When a two-dimensional (2D) nanosheet of ordered GeSe0.125S0.375Te0.5 is calculated with PET-MAD-S 1.6 (machine-learned potential) (remark: doubtful: it relaxed to a cell whose proportions differ from the given one's by over 8%), the energy of mixing from Ge2SeTe and Ge2STe as such sheets is -0.230 meV/atom.